Computed values

When MgZn3Se4 (space group I-42m) is calculated with r²SCAN, the magnetic moment per formula unit is 0.00 μB.
We ran B3LYP on CoPt3 (space group Pm-3m) and found that its magnetic moment per formula unit is 3.50 μB.
When pyrite-type MnSe2 is calculated with B3LYP (remark: in its own antiferromagnetic order), the magnetic moment per formula unit is 0.00 μB.
We ran r²SCAN+rVV10 on Bi4TeS5 (space group Pmc2_1, No. 26) and found that its magnetic moment per formula unit is 0.00 μB.
We ran r²SCAN+rVV10 on Ga4Te3 (space group Pnnm, No. 58) and found that its magnetic moment per formula unit is 0.00 μB.
When Sr3Co2WO9 (space group C2/m, No. 12) is calculated with r²SCAN+U, the magnetic moment per formula unit is 4.00 μB.
We ran r²SCAN+rVV10 on PbGeSe2 (space group Pm, No. 6) and found that its magnetic moment per formula unit is 0.00 μB.
We ran GGA-PBE on BaPr2MnS5 (space group I4/mcm, No. 140) (remark: 4f moments left out) and found that its magnetic moment per formula unit is 0.00 μB.
We ran vdW-DF3-opt2 on Sc2Al (space group P6_3/mmc, No. 194) and found that its magnetic moment per formula unit is 0.00 μB.
We ran GGA-PBEsol on La2Ni2I (space group P6_3/mmc, No. 194) and found that its magnetic moment per formula unit is 0.00 μB.
When La2MnRu2 (space group Immm) is calculated with r²SCAN, the magnetic moment per formula unit is 0.00 μB.
When Ba2FeInO6 (space group Fm-3m, No. 225) is calculated with r²SCAN (remark: not the ground state), the magnetic moment per formula unit is 3.05 μB.
We ran r²SCAN+rVV10 on CsLiMn2As2 (space group Pmmn, No. 59) and found that its magnetic moment per formula unit is 0.00 μB.
When LuScO3 (space group Pnma, No. 62) is calculated with r²SCAN, the magnetic moment per formula unit is 0.00 μB.
When VS2 (space group Ibam, No. 72) is calculated with r²SCAN (remark: the magnetic order is undecided), the magnetic moment per formula unit is 0.00 μB.
We ran GGA-PBE on Sr3Ni2Au6Sn3 (space group C2/m, No. 12) and found that its magnetic moment per formula unit is 0.00 μB.
When KBrF2 (space group P4/mmm, No. 123) is calculated with r²SCAN, the magnetic moment per formula unit is 0.00 μB.
When MnNi3 (space group I4/mmm) is calculated with GGA-PBEsol (remark: not the ground state; doubtful), the magnetic moment per formula unit is 4.17 μB.
When CuGaP (space group P3m1, No. 156) is calculated with r²SCAN+rVV10, the magnetic moment per formula unit is 0.00 μB.
We ran r²SCAN+rVV10 on LuGaH (space group Cmcm) and found that its magnetic moment per formula unit is 0.00 μB.
We ran r²SCAN on CuBS2 (space group Pmc2_1, No. 26) and found that its magnetic moment per formula unit is 0.00 μB.
When SrAu2Ga2 (space group P4/nmm, No. 129) is calculated with r²SCAN, the magnetic moment per formula unit is 0.00 μB.
When Mn2CoNi (space group I-4m2, No. 119) is calculated with HSE (remark: another spin order may be lower), the magnetic moment per formula unit is 10.93 μB.
When CuFeS4 (space group P2_1/c, No. 14) is calculated with GGA-PBE, the magnetic moment per formula unit is 0.32 μB.
We ran r²SCAN+rVV10 on HgPt4S5 (space group C2/c, No. 15) and found that its magnetic moment per formula unit is 0.00 μB.
We ran GGA-PBEsol on MnFe2Pd3 (space group P4/mmm, No. 123) (remark: another spin order may be lower) and found that its magnetic moment per formula unit is 11.05 μB.
We ran r²SCAN on ε-FeSi (space group P2_13, No. 198) and found that its magnetic moment per formula unit is 0.00 μB.
We ran r²SCAN on CaBiO(CO3)F (space group C2/m, No. 12) and found that its magnetic moment per formula unit is 0.00 μB.
We ran r²SCAN on Au2TeS (space group Cm) and found that its magnetic moment per formula unit is 0.00 μB.
We ran vdW-DF-cx on Ta3WS8 (space group Imm2) and found that its magnetic moment per formula unit is 0.00 μB.
We ran r²SCAN on Sc2GeS4 (space group Fd-3m, No. 227) and found that its magnetic moment per formula unit is 0.00 μB.
We ran r²SCAN+rVV10 on AgTaSe2 (space group P6_3/mmc, No. 194) and found that its magnetic moment per formula unit is 0.00 μB.